DFT results

Formula & Symmetry & Functional & Result \\
\hline
monoclinic BaSr₂F₈ & Cm, no. 8 & r2SCAN & saturation magnetization 0.13 T \\
triclinic V₁₂O₂₉ & P1̄, no. 2 & r2SCAN+U & saturation magnetization 0.047 T \\
Fe2CoNi9 & P4/mmm & r2SCAN & saturation magnetization 1.33 T; spin polarization at the Fermi level -62 % \\
orthorhombic Ta₂CrFe & Cmcm, no. 63 & r2SCAN & saturation magnetization 0.24 T; spin polarization at the Fermi level 12 % \\
tetragonal Pt₂RhIn & I4̄m2, no. 119 & r2SCAN & saturation magnetization 0.18 T; spin polarization at the Fermi level -39 % \\
Cs3Sr4F12 & Im-3 & r2SCAN & saturation magnetization 0.027 T; spin polarization at the Fermi level -99 % \\
orthorhombic Co₂Ni₃Ir & Cmmm, no. 65 & r2SCAN & saturation magnetization 1.20 T; spin polarization at the Fermi level -36 % \\
monoclinic Ni₂Rh₄Zn & C2/m, no. 12 & r2SCAN & saturation magnetization 0.47 T; spin polarization at the Fermi level 2 % \\
tetragonal HfCoPt₂ & I4/mmm, no. 139 & r2SCAN & saturation magnetization 0.34 T; spin polarization at the Fermi level -10 % \\
Na3YNp2Se6 & C2/m & r2SCAN+rVV10 & saturation magnetization 0.30 T \\
NiRh2 & Cmcm & r2SCAN & saturation magnetization 0.67 T; spin polarization at the Fermi level 8 % \\
rhombohedral Ba₂AgGa & R3m, no. 160 & r2SCAN+rVV10 & saturation magnetization 0.013 T; spin polarization at the Fermi level 54 % \\
monoclinic Cs₂MgU₂Te₆ & C2/m, no. 12 & r2SCAN+rVV10 & saturation magnetization 0.10 T; spin polarization at the Fermi level 100 % \\
monoclinic K₄Np₃MoO₁₂ & C2/m, no. 12 & r2SCAN+U & saturation magnetization 0.20 T \\
orthorhombic La₂Co₅Ga₄ & Fmmm, no. 69 & r2SCAN & saturation magnetization 0.22 T; spin polarization at the Fermi level 12 % \\
orthorhombic Ni₄Cu & Immm, no. 71 & r2SCAN & saturation magnetization 0.58 T; spin polarization at the Fermi level -69 % \\